Computed values

DFT-LDA run on TaW3GeSi7 [P4mm], niobium substituting for tungsten (NbW) (next to 10 Si), 16.7% Nb doping finished: density of states within about 0.4 eV of the Fermi level = 0.239 states/eV per atom
r2SCAN meta-GGA run on La2Pd2Ga4SiGe [Pmm2], 1 + 1 superlattice finished: density of states within about 0.4 eV of the Fermi level = 0.256 states/eV per atom
r2SCAN meta-GGA run on FeSi2 [P4/mmm], Na substituting for Fe, 12.5% Na finished: density of states within about 0.4 eV of the Fermi level = 0.266 states/eV per atom, spin polarisation near the Fermi level = 39.75 %, net spin moment of the cell = 3.204 μB, largest spin moment on one atom = 0.891 μB
HSE06 hybrid DFT run on Nb2WMoSe8 [P3m1], neutral vacancy on the niobium sublattice (VNb) (site 2 of 2), 36-atom simulation cell finished: density of states within about 0.4 eV of the Fermi level = 0.293 states/eV per atom